{"compound": "SnSi3", "space_group": "P-4m2", "method": "r2SCAN meta-GGA", "bulk modulus K [GPa]": 78}